{"formula": "copper(I) nitrate (CuNO3)", "sg": "#167", "xc": "r2SCAN", "unit cell volume (hexagonal axes, 30 atoms) [Å³]": 297.6}
{"formula": "Ge2PbSn", "sg": "#31", "xc": "PBEsol", "volume of the unit cell [Å³]": 238.4, "number of formula units Z": 2}